formula  symmetry  theory  remark  result
GaAl5As6  Pmm2  PET-OMAD-S (machine-learned potential)  -  volume of the unit cell 274.5 Å³; number of formula units Z 1
A-type yttrium sesquioxide  P$\bar{3}$m1  MACE-MPA-0 (machine-learned potential)  -  volume of the unit cell 69.31 Å³; number of atoms in the cell 5
MnPt2Zn2  Cmmm  r²SCAN  -  conventional cell volume 144.2 Å³; number of formula units Z 2; volume per atom 14.42 Å³
NaCl-type thorium nitride  -  r²SCAN  -  volume of the conventional unit cell (8 atoms) 138.2 Å³
intermetallic NbRhAu  I4mm  GGA-PBEsol  -  unit cell volume 96.17 Å³; number of atoms in the cell 6; volume per atom 16.03 Å³
InSbSe$_{2}$Te  R3m  PBEsol+D3  -  volume of the conventional unit cell (hexagonal axes, Z = 3) 397.4 Å³
B$_{2}$PSb  R3m  GGA-PBEsol  -  unit cell volume (hexagonal axes) 351.0 Å³; number of atoms in the cell 24; volume per atom 14.62 Å³
magnesium cobalt oxide (Mg$_{5}$Co$_{2}$O$_{7}$)  C2/m  r2SCAN+U  -  conventional cell volume (Z = 2) 263.5 Å³; volume per atom 9.410 Å³
Ce$_{4}$TiO$_{4}$Te$_{4}$  C2/m  r²SCAN  -  volume of the unit cell 611.8 Å³; number of atoms in the cell 26; volume per atom 23.53 Å³
Ba2Tl  I4/mmm  optB86b-vdW  -  volume of the conventional unit cell (Z = 2) 269.5 Å³
intermetallic Ca$_{3}$Cu$_{4}$In$_{2}$  C2/m  PET-OMAD-S (machine-learned potential)  -  volume of the conventional unit cell 379.3 Å³; number of atoms in the cell 18
GeSiS$_{2}$O$_{2}$  C2  GGA-PBEsol  -  cell volume 228.6 Å³; number of formula units Z 2
calcium osmium hydride (Ca$_{2}$OsH$_{6}$)  Fm$\bar{3}$m  r²SCAN  -  unit cell volume (36 atoms) 375.1 Å³
B2NAs  Amm2  GFN1-xTB (tight binding)  doubtful: it relaxed to a cell whose proportions differ from the given one's by over 8%  cell volume (8 atoms) 93.12 Å³
tin silicide (SnSi$_{5}$)  P3m1  r²SCAN  -  unit-cell volume (12 atoms) 267.4 Å³
intermetallic MgIr$_{6}$Ga$_{5}$  Cmmm  r²SCAN  -  unit-cell volume 332.9 Å³; number of atoms in the cell 24; volume per atom 13.87 Å³
magnesium cadmium arsenide (Mg$_{2}$CdAs$_{2}$)  P3m1  r²SCAN  -  unit cell volume 108.7 Å³; number of formula units Z 1
HfZr$_{2}$SSe$_{3}$Te$_{2}$  Cm  r2SCAN+D3(BJ)  -  volume of the conventional unit cell (Z = 2) 485.9 Å³; volume per atom 27.00 Å³
LaPSe$_{2}$S$_{2}$  Pnnm  r2SCAN+rVV10  -  cell volume V 629.5 Å³; number of formula units Z 4; volume per atom 26.23 Å³
Ti3Co4Cu  R-3m  PET-OMat-S (machine-learned potential)  -  unit-cell volume (hexagonal axes) 299.5 Å³; number of atoms in the cell 24; volume per atom 12.48 Å³
RhNiPt2Al4  Imm2  MACE-MPA-0 (machine-learned potential)  doubtful: it relaxed to a cell whose proportions differ from the given one's by over 8%  unit cell volume 441.0 Å³; number of formula units Z 4
2H-WTe2  P63/mmc  rev-vdW-DF2  -  conventional cell volume (6 atoms) 153.7 Å³
Pb$_{5}$HgSeTe$_{5}$  P3m1  r²SCAN  -  volume of the conventional unit cell (Z = 1) 399.5 Å³; volume per atom 33.29 Å³
cadmium(II) telluride  P6$_{3}$/mmc  r2SCAN+rVV10  -  volume of the conventional unit cell 111.7 Å³; number of formula units Z 2
intermetallic Hf$_{2}$Co$_{3}$Ga  R$\bar{3}$m  r²SCAN  -  cell volume V (hexagonal axes, Z = 3) 247.9 Å³
KNaCdSnS4  I-4  r2SCAN+D3(BJ)-ATM  -  unit-cell volume 417.7 Å³; number of formula units Z 2
intermetallic Zr$_{5}$MoCu$_{2}$  I4/mmm  EAM (force field)  doubtful: it relaxed to a cell whose proportions differ from the given one's by over 8%  cell volume 296.6 Å³; number of formula units Z 2
lead silicide (Pb$_{3}$Si$_{5}$)  Cm  GGA-PBEsol  -  unit cell volume (16 atoms) 392.7 Å³
lead zirconate titanate 50/50  P4/mmm  GGA-PBE  -  cell volume 136.3 Å³; number of atoms in the cell 10; volume per atom 13.63 Å³
Al3GaAs4  P3m1  MACE-MPA-0 (machine-learned potential)  -  unit-cell volume 188.6 Å³; number of atoms in the cell 8
lanthanum niobium germanide (LaNbGe)  P4/nmm  optB86b-vdW  -  volume of the unit cell (6 atoms) 139.3 Å³
Sc$_{2}$Ti$_{3}$CN$_{4}$  R$\bar{3}$m  r²SCAN  -  unit-cell volume (hexagonal axes, Z = 3) 312.3 Å³